Computed values

TiSi (Cmcm) / r2SCAN / rms displacement along one axis at 298 K (Ti) 0.062 Å / rms displacement along one axis at 298 K (Si) 0.064 Å
Sr4SbPO (I4mm) / r2SCAN+rVV10 / rms displacement along one axis at 298 K (Sr) 0.118 Å / rms displacement along one axis at 298 K (Sb) 0.095 Å / rms displacement along one axis at 298 K (P) 0.106 Å / rms displacement along one axis at 298 K (O) 0.096 Å
La5GaSe8 (No. 82) / r2SCAN+rVV10 / rms displacement along one axis at 298 K (La) 0.091 Å / rms displacement along one axis at 298 K (Ga) 0.190 Å / rms displacement along one axis at 298 K (Se) 0.097 Å
hexagonal RbZnF3 (P63/mmc) / r2SCAN / rms displacement along one axis at 298 K (Rb) 0.112 Å / rms displacement along one axis at 298 K (Zn) 0.084 Å / rms displacement along one axis at 298 K (F) 0.115 Å
full-Heusler Fe2VSi / r2SCAN / rms displacement along one axis at 298 K (Fe) 0.060 Å / rms displacement along one axis at 298 K (V) 0.056 Å / rms displacement along one axis at 298 K (Si) 0.062 Å
Zr3Te (I-4) / r2SCAN / rms displacement along one axis at 298 K (Zr) 0.079 Å / rms displacement along one axis at 298 K (Te) 0.079 Å
Y2CoMnO6 (No. 14) / r2SCAN+U / rms displacement along one axis at 298 K (Y) 0.066 Å / rms displacement along one axis at 298 K (Co) 0.063 Å / rms displacement along one axis at 298 K (Mn) 0.054 Å / rms displacement along one axis at 298 K (O) 0.074 Å